First-principles data

crystal & space group & theory & reflectance (450 nm) [%] & reflectance (550 nm) [%] & reflectance (633 nm) [%] & reflectance (650 nm) [%] \\
\hline
YPdB$_{4}$ & I4/mmm & r2SCAN meta-GGA & 37 & 46 & 52 & 52 \\
V$_{4}$RuIr$_{5}$ & P4/mmm & r2SCAN meta-GGA & 65 & 61 & 62 & 62 \\
Dy$_{4}$RhIn & F-43m & r2SCAN meta-GGA & 57 & 50 & 45 & 46 \\
Y$_{5}$CuAl$_{4}$ & P4/mmm & r2SCAN meta-GGA & 56 & 58 & 59 & 58 \\
Sc$_{2}$MgAu$_{6}$ & C2/m & r2SCAN meta-GGA & 44 & 48 & 49 & 49 \\
HfTe & P4/nmm & r2SCAN+rVV10 & 41 & 44 & 40 & 39 \\
Sr3Ag4Sn4 & Immm & r2SCAN meta-GGA & 41 & 45 & 46 & 45 \\
CuAlSe$_{2}$ (copper aluminum diselenide) & R3m & r2SCAN meta-GGA & 27 & 26 & 27 & 26 \\
ZrTa$_{4}$S$_{8}$ & P6$_{3}$/mmc & r2SCAN meta-GGA & 33 & 36 & 37 & 38 \\
Pd$_{2}$TiGe & I4/mmm & r2SCAN meta-GGA & 51 & 58 & 57 & 57 \\
Nb$_{3}$InC & Cmcm & r2SCAN meta-GGA & 51 & 50 & 53 & 54 \\
ilmenite-type silver bismuthate & - & r2SCAN meta-GGA & 18 & 24 & 25 & 26 \\
Cu2RhSe2S & C2/m & r2SCAN meta-GGA & 40 & 46 & 46 & 46 \\
BaZnGa$_{2}$Ge & Imm2 & r2SCAN meta-GGA & 60 & 56 & 53 & 54 \\
Mn2RuAl & F-43m & r2SCAN meta-GGA & 55 & 54 & 53 & 53 \\
Sr2IrPdGa4 & Amm2 & r2SCAN meta-GGA & 38 & 56 & 65 & 65 \\
Ca3Cu2Si3 & Cmcm & r2SCAN meta-GGA & 44 & 50 & 48 & 47 \\
Ca$_{2}$MgIr$_{4}$P$_{3}$ & P-4m2 & r2SCAN meta-GGA & 50 & 51 & 52 & 53 \\
Y$_{5}$BS$_{4}$ & I4/m & r2SCAN meta-GGA & 22 & 25 & 39 & 39 \\
Ag$_{3}$Sn & Pmm2 & r2SCAN meta-GGA & 68 & 74 & 74 & 73 \\
Ti$_{3}$Rh$_{2}$Ir & P4/mmm & r2SCAN meta-GGA & 51 & 51 & 54 & 54 \\
Mg3Au4Sn & Im-3m & r2SCAN meta-GGA & 83 & 80 & 85 & 86 \\
CrRhPt & I4mm & r2SCAN meta-GGA & 65 & 66 & 68 & 68 \\
Ca$_{2}$Au$_{5}$Zn$_{12}$ & R-3m & r2SCAN meta-GGA & 67 & 71 & 76 & 77 \\